Calculations on Cs1 Dy1 Mo2 O8 [P2/c] with DFT-r2SCAN (remark: without LO-TO splitting) yield a highest zone-center phonon frequency of 970 cm-1. Calculations on LaY2Co9 [R-3m] with DFT-r2SCAN (remark: elastically unstable) yield a density of 7.76 g/cm³. Calculations on Al4 Cu1 Pt1 Rh2 [C222] with DFT-PBEsol (remark: without LO-TO splitting) yield a highest zone-center phonon frequency of 465 cm-1. With MS-PBEl, we obtain for PdNi2Ga [P4/mmm] (-0.8% biaxial strain in the (110) plane) a net magnetic moment of 0.24 μB/atom.